DFT results

Q: What does r2SCAN+U give for Li2CoCl4 [Cmmm, no. 65]?
A: The cell volume V is 267.3 Å³ and the number of atoms in the cell is 14.

Q: What does r2SCAN meta-GGA give for Ti3Pd [I4/mmm, no. 139]?
A: The cell volume V (8 atoms) is 129.5 Å³.